With r2SCAN, we obtain for tetragonal NaPdSn in I-42m, No. 121 a net moment of 0.00 μB/formula unit. Calculations on tetragonal Zn₄SbPI₂ in I-4, No. 82 with r2SCAN+rVV10 yield a magnetic moment per formula unit of 0.00 μB. With r2SCAN+U, we obtain for tetragonal BeMnF₄ in I-42m, No. 121 a total spin moment of 0.00 μB/formula unit. With r2SCAN, we obtain for NaSr2 in P4/nmm a magnetic moment of 0.00 μB per formula unit. With PBEsol, we obtain for tetragonal Cs₄UO₅ in I4/m, No. 87 a magnetic moment of 0.00 μB per formula unit. With HSE06, we obtain for orthorhombic Rb₂SiAs₂ in Ibam, No. 72 a total spin moment per formula unit of 0.00 μB. With HSE06, we obtain for trigonal Ca₄Nb₂O₉ in P-3c1, No. 165 a magnetic moment of 0.00 μB per formula unit. With r2SCAN, we obtain for tetragonal Sc₃Hf₂N₅ in I4/mmm, No. 139 a magnetic moment of 0.00 μB per formula unit. Calculations on monoclinic Ag₅AsO₆ in C2/m, No. 12 with r2SCAN yield a magnetic moment per formula unit of 0.00 μB. With PBE, we obtain for tetragonal RhPd₅Pt₂ in I4/mmm, No. 139 a total spin moment of 0.00 μB per formula unit. Calculations on SrMn2F6 in P-31m with BEEF-vdW yield a magnetic moment per formula unit of 10.00 μB. With r2SCAN, we obtain for LiLa2SbO6 in P21/c a magnetic moment of 0.00 μB/formula unit. Calculations on monoclinic Fe₂B in C2/m, No. 12 with r2SCAN (remark: another spin order may be lower) yield a total spin moment of 4.62 μB/formula unit. With HSE06, we obtain for rhombohedral NiGeO₃ in R3c, No. 161 (remark: not the ground state) a total magnetic moment of 2.0 μB/formula unit. With r2SCAN, we obtain for Al2O3 in Pbcn a magnetic moment of 0.00 μB/formula unit. Calculations on orthorhombic K₂AgSb in Cmcm, No. 63 with r2SCAN yield a total spin moment of 0.00 μB per formula unit. With r2SCANh, we obtain for triclinic Be₁₆Ge₈Si₈P₃₁N in P1, No. 1 a net moment of 0.00 μB/formula unit. With LAK, we obtain for VCrGe2O8 in Imm2 (remark: another spin order may be lower) a magnetic moment of 3.0 μB per formula unit. Calculations on Rb2Co2O5 in C2/m with r2SCAN+rVV10 yield a total magnetic moment of 0.00 μB/formula unit. Calculations on cubic LiCu₂Ge in Fm-3m, No. 225 with r2SCAN yield a total magnetic moment of 0.00 μB/formula unit. Calculations on trigonal RbLiMg₇Te₆Se₂ in P3m1, No. 156 with HSEsol yield a total magnetic moment per formula unit of 0.00 μB. With rev-vdW-DF2, we obtain for monoclinic Pb₇ZnI₁₆ in C2/m, No. 12 a total magnetic moment per formula unit of 0.00 μB. Calculations on monoclinic Nb₂V₄Co₃C₃ in C2/c, No. 15 with r2SCAN yield a magnetic moment of 2.11 μB/formula unit. With r2SCAN+rVV10, we obtain for hexagonal NaSnN in P6₃mc, No. 186 a total magnetic moment per formula unit of 0.00 μB. With r2SCAN, we obtain for tetragonal BaCuAmO₂(BO₃) in P4bm, No. 100 a total moment μ_tot of 0.00 μB per formula unit. Calculations on PuO2(OH)2·4H2O in P1 with r2SCAN+rVV10 (remark: the magnetic order is undecided) yield a magnetic moment per formula unit of 2.00 μB. Calculations on cubic Li₄Fe₃O₈ in P4₃32, No. 212 with r2SCAN+U yield a magnetic moment of 0.00 μB/formula unit. Calculations on ilmenite-type ZnTiO₃ in R-3, No. 148 with r2SCAN yield a total magnetic moment per formula unit of 0.00 μB. With r2SCAN, we obtain for monoclinic EuTiO₃Cl in C2/m, No. 12 a total magnetic moment per formula unit of 6.0 μB. Calculations on rhombohedral Hf₆CrMn₃Ga₂N₂ in R-3m, No. 166 with r2SCAN yield a total spin moment of 0.00 μB/formula unit. With PBEsol, we obtain for trigonal ScNbMoC₃ in P3m1, No. 156 a magnetic moment of 0.00 μB per formula unit. With r2SCAN, we obtain for orthorhombic MgAl₆P₆Te in Cmc2₁, No. 36 a magnetic moment per formula unit of 0.00 μB.